Simulation summary

[r2SCAN] Ag2MgLa [Amm2]: field gradient Vzz (Mg) = 0.55 ×10²¹ V/m², field gradient's asymmetry (Mg) = 0.58, quadrupole coupling size (Mg) = 2.65 MHz, highest NQR line (Mg) = 0.752 MHz, field gradient Vzz (La) = -1.97 ×10²¹ V/m², field gradient's asymmetry (La) = 0.51
[r²SCAN+U] VDy2O5 [P2_1/c]: hole mass (at 2° from c) = 9.0 m_e, hole mass (along b) = 12 m_e, hole mass (at 2° from the normal to the bc plane) = 38 m_e
[r²SCAN+rVV10] CdCe2Cs2S6 [C2/m]: electrons per atom (filled shells, Cs 5p) = 6.0, band centre from the valence band top (filled shells, Cs 5p) = -7.58 eV, electrons per atom (filled shells, Ce 5d) = 2.1, electrons per atom (filled shells, Ce 4f) = 1.0, band centre from the valence band top (filled shells, Ce 4f) = -0.53 eV, electrons per atom (filled shells, Cd 4d) = 10
[r²SCAN+U] CsMnF4·2H2O [C2/c]: electron mass (along a) = 13 m_e, electron mass (along b) = 32 m_e
[MACE-MPA-0 (machine-learned potential)] Co2PtAl3 [P4/mmm] (remark: doubtful: it relaxed to a cell whose proportions differ from the given one's by over 8%): energy of formation = -0.71 eV/atom
[r2SCAN] Nb3TaAs4Se4 [C2]: volume = 19.0 Å³/atom
[HSE06+D3(BJ)] PSeBr [R3m]: calculated smallest direct gap = 1.447 eV, hole mass (harmonic mean over directions) = 0.510 m_e
[r2SCAN] Au3PdZr2 [P4mm], Li dopant on a Pd site, on 1 of 4 sublattice sites: lattice constant a = 3.555 Å, lattice constant c = 8.707 Å, mean distance from the doped site to its 10 nearest neighbours = 2.868 Å, change in volume per atom = 0.110 %